## monoclinic As₄Hf₂O₁₃ (space group P2₁)
r2SCAN results
electron polaron level depth (E_CBM − ε_pol): 2.97 eV